We ran PET-OMat-S (machine-learned potential) on GaN [P6₃/mmc, #194] and found that its volume of the unit cell (Z = 2) is 40.06 Å³ and its volume per atom is 10.02 Å³. When InZnAgSe₃ [C222₁, #20] is calculated with HSE06, the volume of the conventional unit cell is 634.1 Å³ and the number of formula units Z is 4. We ran RPBE on NiTi₃Si₄ [Pm, #6] and found that its unit cell volume is 116.4 Å³ and its number of formula units Z is 1. When Sc10FeSnGe6 [P-31m] is calculated with PBE, the unit-cell volume (18 atoms) is 354.8 Å³. We ran r²SCAN on ThAl2 [P6/mmm] and found that its cell volume V is 70.34 Å³, its number of formula units Z is 1 and its volume per atom is 23.45 Å³. We ran r²SCAN+rVV10 on BiSrI [P4/nmm, #129] and found that its conventional cell volume (6 atoms) is 211.4 Å³ and its volume per atom is 35.24 Å³. We ran PBEsol on PbAu₃ [Pm3̄m, #221] and found that its volume of the unit cell is 77.99 Å³ and its number of formula units Z is 1. When NbLi₃S₄ [P4̄3m, #215] is calculated with PET-OMat-S+D3(BJ) (machine-learned potential), the volume of the unit cell (8 atoms) is 204.3 Å³ and the volume per atom is 25.54 Å³. When CuAu-ordered GaP₀.₅As₀.₅ is calculated with PET-MAD-S 1.6 (machine-learned potential), the cell volume is 86.00 Å³ and the number of atoms in the cell is 4. We ran PBEsol on LaPt4In [F-43m] and found that its unit-cell volume (Z = 4) is 445.1 Å³ and its volume per atom is 18.54 Å³. When MnPd2Ge [Cmcm] is calculated with MACE-MPA-0 (machine-learned potential), the unit cell volume is 245.0 Å³ and the number of atoms in the cell is 16. When MoYN₃ [Pmc2₁, #26] is calculated with PBEsol, the volume of the unit cell is 126.6 Å³ and the number of formula units Z is 2. We ran r²SCAN on NbTa₃Mg₈N₁₂ [P1, #1] and found that its unit cell volume is 250.8 Å³ and its number of atoms in the cell is 24. When Mn₃NiMg₂O₈ [Cm, #8] is calculated with r²SCAN, the unit cell volume is 288.1 Å³, the number of atoms in the cell is 28 and the volume per atom is 10.29 Å³. When PdNiSr₂Se₄ [C2/m, #12] is calculated with PBEsol, the unit cell volume (16 atoms) is 389.8 Å³. We ran LAK on SrFePtP2 [I-4m2] and found that its unit cell volume is 183.7 Å³ and its number of formula units Z is 2.